{"formula": "KGd4N4F", "sg": "I4/m", "xc": "r2SCAN", "unit cell volume (20 atoms) [Å³]": 323.4}